the β-(AlxGa1−x)2O3 (x = 0.375)/β-Al0.5In0.25Ga1.25O3 interface, (010) orientation, at the in-plane lattice constant of β-Al0.5In0.25Ga1.25O3 was studied in a dielectric-dependent hybrid+SOC, where its ΔE_c (β-Al0.5In0.25Ga1.25O3 relative to β-Al0.75Ga1.25O3) equals -0.512 eV, its computed energy gap of β-Al0.75Ga1.25O3 equals 5.718 eV and its computed energy gap of β-Al0.5In0.25Ga1.25O3 equals 5.135 eV. Within MACE-MPA-0 (machine-learned potential), SrMgAgZn [R3m] is found to have a volume per atom of 27 A^3/atom. Within r2SCAN+rVV10 with HSE06 band edges, Li_Hg in orthorhombic MgHg2Se3 [No. 44] is found to have a (0/-) charge transition level above the VBM of 0.03 eV and a (0/-) charge transition level below the CBM of 0.94 eV. Within HSE06, trigonal potassium hexafluororhenate(IV) [No. 164] is found to have a computed smallest valence-to-conduction band separation at the same k-point of 4.15 eV. Within r2SCAN, for the best-conducting or the mean polarisation, cubic AlZr2S4 [No. 227] is found to have a lowest plasmon energy (best-conducting or mean polarization) of 1.93 eV. TaVFe2Sb2 [Pm] was studied in r2SCAN, where its Fe–Sb nearest-neighbor distance equals 2.48 Å, its V–Fe nearest-neighbor distance equals 2.49 Å and its Ta–Fe nearest-neighbor distance equals 2.54 Å. rhombohedral PmPd6H [No. 148] was studied in r2SCAN, where its volume per atom equals 15 A^3/atom. tetragonal strontium digermanide [No. 141] was studied in HSEsol, where its density of states within about 0.2 eV of the Fermi energy equals 0.321 states/eV per atom.